Computed values

compound & symmetry & case & method & result \\
\hline
cubic MoCr4Pt & F-43m & neutral Mo-on-Pt antisite defect, periodic cell with 24 atoms & HSE06 & DOS near E_F (about ±0.4 eV) 0.708 states/eV per atom \\
hexagonal Hf6ZnSb2 & P-62m & - & r2SCAN & magnitude of the Sb quadrupole coupling constant 30.2 MHz; position of the highest-frequency peak in the antimony NQR spectrum 9.05 MHz \\